First-principles data

FeCo4 in I4/m by PBEsol -> resistivity ρ_a at T = 300 K 3.3 uOhm cm, resistivity ρ_c at T = 300 K 3.7 uOhm cm
SrGaSi in P-6m2 by r2SCAN -> resistivity ρ_a at T = 300 K 160 uOhm cm, resistivity ρ_c at T = 300 K 710 uOhm cm